Calculated properties

Calculations on A15 Mo₃Al [Pm3̄n, no. 223] with r2SCAN yield a volume of the unit cell (Z = 2) of 121.0 Å³.